Formula, Space group, Theory, Unit cell volume [Å³], Number of formula units Z
ZrIBr, P-3m1, r2SCAN+rVV10, 334.1, 4